Computed values

1. tetragonal Rb3NiO2 (P42/mnm): r²SCAN+SOC orbital moment of Ni for c-axis magnetisation 0.043 Bohr magnetons, orbital moment of O for c-axis magnetisation 0.000 Bohr magnetons, Ni orbital magnetic moment (spin quantization axis along a) 0.059 Bohr magnetons, O orbital magnetic moment (spin quantization axis along a) 0.004 Bohr magnetons
2. Co2Rh9Ir (P4/mmm): r²SCAN+SOC orbital moment of Co for c-axis magnetisation 0.067 Bohr magnetons, Co orbital magnetic moment (spin quantization axis along a) 0.076 Bohr magnetons
3. monoclinic Y3Co2Zn4 (C2/m): r²SCAN+SOC Co orbital moment for magnetization along the b axis 0.076 Bohr magnetons
4. orthorhombic Ti2Co3Pt3 (Pmmm): r²SCAN+SOC Ti orbital magnetic moment (spin quantization axis along a) -0.008 Bohr magnetons
5. cubic TiVMoPt (F-43m): r²SCAN+SOC Ti orbital magnetic moment (spin quantization axis along a) -0.004 Bohr magnetons, V orbital magnetic moment (spin quantization axis along a) 0.053 Bohr magnetons, Pt orbital magnetic moment (spin quantization axis along a) 0.007 Bohr magnetons
6. tetragonal La2CoIn (P4/mmm): r²SCAN+SOC orbital moment of Co for c-axis magnetisation 0.068 Bohr magnetons, Co orbital magnetic moment (spin quantization axis along a) 0.071 Bohr magnetons, In orbital magnetic moment (spin quantization axis along a) -0.002 Bohr magnetons
7. Hf3Zr3CrBi2 (P-62m): r²SCAN+SOC orbital moment of Cr for c-axis magnetisation -0.069 Bohr magnetons, Cr orbital magnetic moment (spin quantization axis along a) -0.096 Bohr magnetons
8. tetragonal Ni4PdPt4 (I4/mmm): r²SCAN+SOC Pt orbital magnetic moment (spin quantization axis along a) 0.055 Bohr magnetons
9. cubic YNi4Pt (F-43m): r²SCAN+SOC Y orbital magnetic moment (spin quantization axis along a) -0.002 Bohr magnetons, Ni orbital magnetic moment (spin quantization axis along a) 0.031 Bohr magnetons, Pt orbital magnetic moment (spin quantization axis along a) 0.081 Bohr magnetons
10. MgCr2Se4 (Fd-3m): r²SCAN+SOC Cr orbital magnetic moment (spin quantization axis along a) -0.003 Bohr magnetons, Se orbital magnetic moment (spin quantization axis along a) 0.003 Bohr magnetons
11. tetragonal Mg4VPt5 (P4/mmm): r²SCAN+SOC V orbital moment for magnetization along the b axis 0.052 Bohr magnetons
12. Ti2Co4GaGe (R-3m): r²SCAN+SOC orbital moment of Ti for c-axis magnetisation -0.006 Bohr magnetons, Ti orbital magnetic moment (spin quantization axis along a) -0.006 Bohr magnetons
13. tetragonal YHfCo2 (P4/mmm): r²SCAN+SOC orbital moment of Y for c-axis magnetisation -0.003 Bohr magnetons, orbital moment of Co for c-axis magnetisation 0.051 Bohr magnetons, Co orbital magnetic moment (spin quantization axis along a) 0.053 Bohr magnetons
14. tetragonal La2Co3RuAs4 (P-4m2): r²SCAN+SOC orbital moment of La for c-axis magnetisation -0.001 Bohr magnetons
15. rhombohedral Cr2Rh2N (R-3m): r²SCAN+SOC Rh orbital magnetic moment (spin quantization axis along a) 0.012 Bohr magnetons
16. Ti2Co2Sn (Cmmm): r²SCAN+SOC orbital moment of Ti for c-axis magnetisation -0.003 Bohr magnetons, Ti orbital magnetic moment (spin quantization axis along a) 0.000 Bohr magnetons, Co orbital magnetic moment (spin quantization axis along a) 0.038 Bohr magnetons
17. Ba2CoIr (R3m): r²SCAN+SOC orbital moment of Co for c-axis magnetisation 0.112 Bohr magnetons, Co orbital magnetic moment (spin quantization axis along a) 0.065 Bohr magnetons
18. SrCoPdGe2 (I-4m2): r²SCAN+SOC m_orb(Co) for M ∥ [1 −1 0] 0.076 Bohr magnetons
19. monoclinic Ag2PdCr2S6 (C2/m): r²SCAN+SOC Cr orbital moment for magnetization along the b axis -0.022 Bohr magnetons
20. tetragonal NiPt9Ga2 (P4/mmm): r²SCAN+SOC Ni orbital moment for magnetization along the b axis 0.042 Bohr magnetons, orbital moment of Ni for c-axis magnetisation 0.041 Bohr magnetons
21. orthorhombic MnRu3 (Pmmn): r²SCAN+SOC Mn orbital moment for magnetization along the b axis 0.029 Bohr magnetons, orbital moment of Mn for c-axis magnetisation 0.027 Bohr magnetons
22. tetragonal Ta2CoNiIr2Zn2 (P-4m2): r²SCAN+SOC orbital moment of Co for c-axis magnetisation 0.051 Bohr magnetons, Co orbital magnetic moment (spin quantization axis along a) 0.053 Bohr magnetons
23. quaternary Heusler CrFeCoGa (F-43m): r²SCAN+SOC Cr orbital magnetic moment (spin quantization axis along a) -0.017 Bohr magnetons, Fe orbital magnetic moment (spin quantization axis along a) 0.040 Bohr magnetons, Co orbital magnetic moment (spin quantization axis along a) 0.050 Bohr magnetons
24. hexagonal Hf2FeP2 (P63/mmc): r²SCAN+SOC orbital moment of Hf for c-axis magnetisation -0.001 Bohr magnetons, orbital moment of Fe for c-axis magnetisation 0.066 Bohr magnetons, Hf orbital magnetic moment (spin quantization axis along a) 0.002 Bohr magnetons, Fe orbital magnetic moment (spin quantization axis along a) 0.072 Bohr magnetons
25. rhombohedral Mn2NiPtSb2 (R3m): r²SCAN+SOC orbital moment of Ni for c-axis magnetisation 0.014 Bohr magnetons, Ni orbital magnetic moment (spin quantization axis along a) 0.007 Bohr magnetons
26. tetragonal LaMnRuGe2 (I-4m2): r²SCAN+SOC orbital moment of Ru for c-axis magnetisation 0.040 Bohr magnetons
27. tetragonal MnIr2Pt (P4/mmm): r²SCAN+SOC orbital moment of Ir for c-axis magnetisation -0.037 Bohr magnetons, Ir orbital magnetic moment (spin quantization axis along a) -0.044 Bohr magnetons
28. hexagonal La3MnAl3Ge2 (P-62m): r²SCAN+SOC La orbital magnetic moment (spin quantization axis along a) -0.001 Bohr magnetons
29. trigonal LaMnCrO6 (P-31c): r²SCAN+SOC orbital moment of Mn for c-axis magnetisation -0.016 Bohr magnetons, orbital moment of Cr for c-axis magnetisation -0.012 Bohr magnetons, m_orb(Mn) for M ∥ [1 −1 0] -0.018 Bohr magnetons, m_orb(Cr) for M ∥ [1 −1 0] -0.029 Bohr magnetons
30. YCo2GeP (I4mm): r²SCAN+SOC orbital moment of Co for c-axis magnetisation 0.025 Bohr magnetons
31. cubic Fr2AgMoCl6 (Fm-3m): r²SCAN+SOC orbital moment of Mo for c-axis magnetisation -0.061 Bohr magnetons, Mo orbital magnetic moment (spin quantization axis along a) -0.061 Bohr magnetons
32. tetragonal HfZrMnCo (P4mm): r²SCAN+SOC orbital moment of Mn for c-axis magnetisation -0.036 Bohr magnetons, orbital moment of Co for c-axis magnetisation 0.056 Bohr magnetons